PtPd6Cu (space group Fm-3m); SevenNet-l3i5 (machine-learned potential); unit cell volume (Z = 4): 482.9 Å³
CaTeF$_{6}$ (space group P1, triclinic); r2SCAN+rVV10; unit cell volume (8 atoms): 113.8 Å³
ludwigite-type Ni$_{5}$SnO$_{4}$(BO$_{3}$)$_{2}$ (space group Pnma, orthorhombic); r2SCAN+U; unit cell volume (72 atoms): 700.6 Å³; volume per atom: 9.730 Å³
PtHg2 (space group P4/mmm); revPBE+D3; unit cell volume (Z = 1): 65.73 Å³
LaAgF4 (space group P-6); HSEsol; unit cell volume: 256.9 Å³; number of atoms in the cell: 18
alpha-quartz GeO2 (space group P3221); PET-OMat-S (machine-learned potential); unit cell volume: 129.5 Å³; number of atoms in the cell: 9; volume per atom: 14.39 Å³
MnCo2S4 (space group P-1); DFT (PBEsol) (remark: not the ground state); unit cell volume (7 atoms): 92.88 Å³
Cs2CaCl4 (space group I4/mmm); DFT (r2SCAN); unit cell volume (Z = 2): 501.1 Å³
TaVO$_{4}$ (space group P2$_{1}$/c, monoclinic); PET-OMat-S (machine-learned potential); unit cell volume (12 atoms): 139.0 Å³; volume per atom: 11.58 Å³
Cu$_{2}$HgSnSe$_{2}$Te$_{2}$ (space group C2, monoclinic); hybrid DFT (HSE06); unit cell volume (Z = 2): 441.5 Å³; volume per atom: 27.59 Å³
Ga$_{2}$AlAs$_{3}$ (space group Cc, monoclinic); DFT (PBEsol); unit cell volume: 552.2 Å³; number of formula units Z: 4; volume per atom: 23.01 Å³
Nb$_{2}$W$_{2}$C$_{3}$ (space group Imm2, orthorhombic); DFT (PBEsol); unit cell volume: 164.0 Å³; number of formula units Z: 2; volume per atom: 11.72 Å³
LiSrP (space group P6$_{3}$/mmc, hexagonal); SevenNet-l3i5+D3(BJ) (machine-learned potential); unit cell volume: 127.4 Å³; number of formula units Z: 2
Na$_{2}$F (space group P$\bar{3}$m1, trigonal); DFT (PBE); unit cell volume: 60.54 Å³; number of formula units Z: 1
TaW$_{3}$Mo$_{4}$ (space group Pmm2, orthorhombic); PET-OMAD-S (machine-learned potential); unit cell volume: 127.9 Å³; number of atoms in the cell: 8
MgLaAgSi$_{2}$ (space group I$\bar{4}$m2, tetragonal); r2SCAN+SOC; unit cell volume: 204.1 Å³; number of formula units Z: 2
LaEuNi2O6 (space group Pmc21); DFT (PBE); unit cell volume: 226.2 Å³; number of formula units Z: 2; volume per atom: 11.31 Å³
Li$_{2}$Se (space group Fdd2, orthorhombic); hybrid DFT (HSE06); unit cell volume: 416.1 Å³; number of formula units Z: 8; volume per atom: 17.34 Å³
ScSI (space group Pmmn); r2SCAN+D4; unit cell volume: 179.8 Å³; number of atoms in the cell: 6
In3Al2As2Sb3 (space group Imm2); PET-OMat-S (machine-learned potential); unit cell volume (20 atoms): 621.3 Å³
NbTaCSi (space group Pmm2, orthorhombic); DFT (PBE); unit cell volume (Z = 1): 58.33 Å³
Mn$_{2}$AlN$_{3}$ (space group P3m1, trigonal); r2SCAN+rVV10; unit cell volume (6 atoms): 63.84 Å³
Ir7In (space group Fm-3m); DFT-LDA; unit cell volume: 461.5 Å³; number of atoms in the cell: 32
Ta$_{4}$IrZn$_{3}$ (space group Pmmm, orthorhombic); hybrid DFT (HSE06); unit cell volume (8 atoms): 127.2 Å³; volume per atom: 15.90 Å³